Computed values

## ordered Hf0.875Zr0.125O2 in I-4m2
an optimally tuned hybrid (PBE-based) results
tuned fraction of short-range exact exchange: 27.0 %
spatial spread of the Wannier orbital on which the hybrid functional is tuned: 1.13 Å²

## perovskite calcium zirconium sulfide in Pnma
an optimally tuned hybrid (PBE-based) results
tuned fraction of short-range exact exchange: 25.6 %
spatial spread of the Wannier orbital on which the hybrid functional is tuned: 2.47 Å²

## RbCdGeAs2 in P-1
an optimally tuned hybrid (PBE-based) results
tuned fraction of short-range exact exchange: 22.9 %
spatial spread of the Wannier orbital on which the hybrid functional is tuned: 4.25 Å²

## CdInF5 in C2/c
an optimally tuned hybrid (PBE-based) results
tuned fraction of short-range exact exchange: 42.2 %
spatial spread of the Wannier orbital on which the hybrid functional is tuned: 0.61 Å²

## orthorhombic strontium zirconium oxide in Pnma
an optimally tuned hybrid (PBE-based) results
tuned fraction of short-range exact exchange: 25.8 %
spatial spread of the Wannier orbital on which the hybrid functional is tuned: 1.27 Å²

## Cu4Re6Te3S8 in R-3c
an optimally tuned hybrid (PBE-based) results
tuned fraction of short-range exact exchange: 26.5 %
spatial spread of the Wannier orbital on which the hybrid functional is tuned: 3.43 Å²